Crystal & Space group & Functional & Zone-center TO phonon frequency [cm⁻¹] & experiment \\
\hline
zinc-blende ZnSe & F$\bar{4}$3m, #216 & rev-vdW-DF2 & 201 & zone-centre TO phonon 6.12 THz (zincblende) \\